LaCo3 in Pmmn by HSE06 hybrid DFT => computed VBM–CBM gap 0.00 eV
rhombohedral Na2Li2SrBi2 intermetallic in R-3m by r2SCAN+rVV10 => occupation n_6s per Bi atom 1.8, occupied Bi 6s band centre relative to the VBM -9.97 eV, occupation n_6p per Bi atom 4.8, occupied Bi 6p band centre relative to the VBM -1.40 eV
C15 HfCo2 in Fd-3m by r2SCAN meta-GGA (remark: metallic, and in good metals electrons carry most of the heat) => K/μ 2.05, longitudinal sound velocity vL 5.03 km s⁻¹, transverse acoustic velocity 2.73 km s⁻¹, Debye sound velocity vD 3.05 km s⁻¹, Debye temperature (ΘD) 380 K, κ_min 1.0 W m-1 K-1; vs measured: Debye temperature = 368 K (from elastic constants)
tetragonal PaPd6In intermetallic in P4/mmm by r2SCAN meta-GGA => ε″ (interband, 0.5 eV) 22, ε″ (interband, 0.75 eV) 30, ε″ (interband, 1 eV) 24, ε″ (interband, 1.25 eV) 26, ε″ (interband, 1.5 eV) 34, ε″ (interband, 2 eV) 32